First-principles data

r2SCAN with HSE06 band edges run on hexagonal ZnWN2 (P63/mmc), nitrogen on the tungsten site (NW) finished: E_ZPL (electron capture, initial charge -2) = 0.51 eV, relaxation energy for electron capture in charge state -2 = 0.26 eV, mean energy of the phonons coupled to electron capture by a center of charge -2 = 54 meV, S (Huang–Rhys, lower bound) for e⁻ capture at q = -2 = 4.7, classical electron capture barrier for charge state -2 = 0.06 eV
PBEsol run on monoclinic Li2HgSiS2Se2 (C2) finished: transverse acoustic velocity vT in polycrystalline form = 1.922 km/s, elastic-constant Debye temperature TD = 229.6 K
r2SCAN+rVV10 with HSE06 band edges run on CdInPSe (R3m), Sn on In's site, in the growth that favours it most finished: E_f(q = +1, EF = E_VBM) = -0.83 eV, E_f(q = 0, EF = E_VBM) = 0.52 eV
r²SCAN run on tetragonal strontium thioaluminate (SrAl2S4) (I422), (110) biaxial strain, ε = +0.8% finished: elastic strain energy = 0.945 meV per atom, average in-plane stress (σxx + σyy)/2 (tensile > 0) = 0.791 GPa
r²SCAN run on monoclinic FePa2S6 (P21/c) finished: closest Fe–S contact distance = 2.39 angstrom, closest Pa–S contact distance = 2.59 angstrom
r2SCAN+rVV10 shifted to the HSE06 gap run on Cs2Tl2MgBr6 (C2/m) finished: direct optical absorption onset E_onset at 1 μm⁻¹ = 4.46 eV, theoretical offset of the absorption onset above the band gap = 0.46 eV, direct optical absorption onset E_onset at 10 μm⁻¹ = 4.85 eV, absorption coefficient at 589 nm from direct transitions = 0.00 per μm, maximum theoretical PV efficiency for a 0.5-micrometer-thick absorber (direct absorption only) = 0.0 %
HSE06 with spin–orbit coupling run on paraelectric antimony sulfoiodide (Pnma), mobile holes (h⁺) finished: peak τ-scaled power factor σS²/τ at 300 K = 15 ×10¹⁰ W/(m K² s), peak τ-scaled power factor σS²/τ at 600 K = 35 ×10¹⁰ W/(m K² s), peak τ-scaled power factor σS²/τ at 900 K = 49 ×10¹⁰ W/(m K² s)
r2SCAN+rVV10 run on rhombohedral La2PTe (R-3m) finished: lightness (L*) = 58, a* = -8, b* = -3, chroma C* = 8
r²SCAN run on tetragonal MnAl3 (P42/mnm) finished: solar absorptivity of the opaque material = 51 %, visible transmittance T_vis at a film thickness of 10 nm = 20 %, hyperbolic window width = 0.00 eV, average interband ε₂ between 800 and 2500 nm = 17
r²SCAN run on tetragonal Ca2Pd4Ga3Sn (P-4m2) finished: mean atoms-in-molecules (AIM) charge on Ca = 1.46 e, mean atoms-in-molecules (AIM) charge on Pd = -0.93 e, mean atoms-in-molecules (AIM) charge on Ga = 0.20 e, mean atoms-in-molecules (AIM) charge on Sn = 0.21 e
HSE06 run on Bi10Mo3O24 (C2), O vacancy, site 4c at 0.11 0.76 0.42 (remark: further charges may be stable) finished: E(+2/0) - E_VBM = 2.87 eV, E_CBM - E(+2/0) = 0.94 eV, acceptor ionization energy (0/−1) = 3.10 eV, E_CBM - E(0/−1) = 0.71 eV
MACE-MPA-0 (machine-learned potential) run on shcherbinaite (vanadium pentoxide), +3% uniaxial strain parallel to [010] (remark: doubtful: it relaxed to a cell whose proportions differ from the given one's by over 8%) finished: lowest Γ-point phonon frequency excluding acoustic modes (imaginary reported as negative) = 63.04 cm^-1
r2SCAN+U run on triclinic CuCrO3 (P-1) finished: magnetic moment on the copper atom = -0.65 Bohr magnetons, magnetic moment on the chromium atom = 1.65 Bohr magnetons
r2SCAN+rVV10 run on tetragonal CaPb4Se5 (I4/mmm) finished: effective mass of holes in the a–b plane = 0.16 m_0, mh* along c = 1.1 m_0
r2SCAN with spin–orbit coupling run on In2SiS3 (P-1), holes finished: peak τ-scaled power factor σS²/τ at 300 K = 11 ×10¹⁰ W/(m K² s), peak τ-scaled power factor σS²/τ at 600 K = 26 ×10¹⁰ W/(m K² s), peak τ-scaled power factor σS²/τ at 900 K = 37 ×10¹⁰ W/(m K² s)
r²SCAN run on tetragonal La2AgSn2 (P4/mbm) finished: imaginary part of the dielectric constant due to interband transitions at 0.5 eV = 34, imaginary part of the dielectric constant due to interband transitions at 0.75 eV = 21, imaginary part of the dielectric constant due to interband transitions at 1 eV = 20, imaginary part of the dielectric constant due to interband transitions at 1.25 eV = 17, imaginary part of the dielectric constant due to interband transitions at 1.5 eV = 18, imaginary part of the dielectric constant due to interband transitions at 2 eV = 18
r2SCAN with HSE06 band edges run on rhombohedral ordered Ga0.5Al1.5O3 (R-3), missing aluminum atom (VAl), 6c lattice site at (0, 0, 0.43) in reduced coordinates finished: emission linewidth at 300 K for electron capture by the -2 charge state = 0.81 eV
r²SCAN run on tetragonal Zr5Ti4Ir4 (I4/m) finished: real dielectric function ε1(633 nm) = 2.0, dielectric loss factor ε″ at 633 nm wavelength = 21
HSE06 run on tetragonal Sr3Te2S (I4/mmm), samarium substituting for strontium (SmSr), on the 4e position, fractional coordinates 0, 0, 0.34 (remark: further charges may be stable; 4f levels left out) finished: E(+1/0) - E_VBM = 2.48 eV, donor ionization energy (+1/0) = 0.03 eV
r2SCAN+U run on monoclinic Li4MnIrO6 (C2) finished: mean Mn spin moment together with the spin it induces in its surroundings = 3 Bohr magnetons, mean Ir spin moment together with the spin it induces in its surroundings = 1 Bohr magnetons
r²SCAN run on cubic YTiIrZn (F-43m), at the lattice parameters of YScIrZn finished: mean NN distance = 2.922 angstrom, average nearest-neighbor distance at the 8-coordinate Ti site = 2.922 angstrom
r2SCAN+rVV10 run on GaH4Br (P1) finished: absolute value of eQV_zz/h at the bromine nucleus = 66.7 MHz, highest nuclear quadrupole resonance frequency of bromine = 33.4 MHz
r²SCAN run on cubic BaCuGe (P213) finished: 4p-projected electron count per Ge site in the occupied bands = 3.8, centre of gravity of the occupied Ge 4p states with respect to the Fermi energy = -2.16 eV
r2SCAN with spin–orbit coupling run on monoclinic tungsten trioxide (WO3) (P21/c), CB electrons finished: thermoelectric power at 300 K and a carrier density of 1e+18 cm⁻³ = -570 μV/K, thermoelectric power at 300 K and a carrier density of 1e+19 cm⁻³ = -373 μV/K, thermoelectric power at 300 K and a carrier density of 1e+20 cm⁻³ = -186 μV/K, thermoelectric power at 300 K and a carrier density of 1e+21 cm⁻³ = -39 μV/K